Q: What does r²SCAN give for SnRe3Ge2 (No. 191)?
A: The lowest zone-center optical phonon frequency (negative if imaginary) is -99.23 cm^-1.

Q: What does MACE-MPA-0 (machine-learned potential) give for MgAu5As (P4/mmm)?
A: The lowest zone-center optical phonon frequency (negative if imaginary) is 44.71 cm^-1.

Task: estimate the PET-OMAD-S (machine-learned potential) result for rhombohedral antimony (+1.5% biaxial strain parallel to (10-10)).
Answer: lowest zone-center optical phonon frequency (negative if imaginary) 90.19 cm^-1

Task: estimate the r²SCAN result for Al2GaScN4 (No. 99) (under 2 GPa).
Answer: lowest zone-center optical phonon frequency (negative if imaginary) 155.9 cm^-1, average κ_L at 300 K 8.145 W/m-K, κ_lat ⊥ c at 300 K 8.798 W/m-K, c-axis lattice thermal conductivity at 300 K 6.840 W/m-K and average lattice thermal conductivity of the isotopically pure crystal at 300 K 8.158 W/m-K

Q: What does HSE06 give for Ir7Ru (No. 225)?
A: The lowest zone-center optical phonon frequency (negative if imaginary) is 116.6 cm^-1.

Task: estimate the LDA result for SBr (No. 41) (under 4 GPa) (remark: doubtful: it relaxed to a cell whose proportions differ from the given one's by over 8%).
Answer: lowest zone-center optical phonon frequency (negative if imaginary) 48.43 cm^-1

Task: estimate the r²SCAN result for Si2CN4 (Aea2) (+2.4% uniaxial strain along [100], other dimensions held).
Answer: lowest zone-center optical phonon frequency (negative if imaginary) 113.7 cm^-1

Task: estimate the PBEsol result for Ge9C (No. 160) (uniaxial [0001] strain of +1.6%, laterally clamped).
Answer: lowest zone-center optical phonon frequency (negative if imaginary) 47.11 cm^-1

Task: estimate the HSE06+D3(BJ) result for B2S2O9 (C2).
Answer: lowest zone-center optical phonon frequency (negative if imaginary) 97.32 cm^-1

Q: What does MACE-MPA-0 (machine-learned potential) give for In2Cu2STe3 (No. 5)?
A: The lowest zone-center optical phonon frequency (negative if imaginary) is 54.22 cm^-1.

Task: estimate the r²SCAN result for Zn6CuMn (No. 123) ((001) plane strained biaxially by +2%, remaining dimensions unchanged).
Answer: lowest zone-center optical phonon frequency (negative if imaginary) 73.04 cm^-1

Q: What does PBEsol give for cubic niobium stannide (-1% [111] uniaxial strain)?
A: The lowest zone-center optical phonon frequency (negative if imaginary) is 78.49 cm^-1.